First-principles data

Task: estimate the SevenNet-0 (machine-learned potential) result for Mg2Nb2S7 [C2/m].
Answer: unit cell volume 552.5 Å³ and number of atoms in the cell 22

Task: estimate the GGA-PBEsol result for MgBa2N6Si6O6 [R-3].
Answer: unit cell volume (hexagonal axes, Z = 3) 856.7 Å³

Q: What does GGA-PBE give for Sn2Ge3SiN8 [Pm]?
A: The unit cell volume (14 atoms) is 190.5 Å³.

Q: What does GGA-PBEsol give for Fe3Pd [Fm-3m]?
A: The unit cell volume (16 atoms) is 198.7 Å³.

Q: What does PET-MAD-S 1.6 (machine-learned potential) give for LiMgLaPd2 [F222]?
A: The unit cell volume (20 atoms) is 407.1 Å³.

Task: estimate the MACE-MPA-0 (machine-learned potential) result for Cs2HfCl6 [Fm-3m].
Answer: unit cell volume 1256 Å³ and number of atoms in the cell 36

Q: What does r²SCAN give for ThPt12 [I4/mmm]?
A: The unit cell volume (26 atoms) is 439.9 Å³ and the volume per atom is 16.92 Å³.

Task: estimate the r2SCAN+SOC result for LaY [P-3m1].
Answer: unit cell volume 143.0 Å³, number of formula units Z 2 and volume per atom 35.76 Å³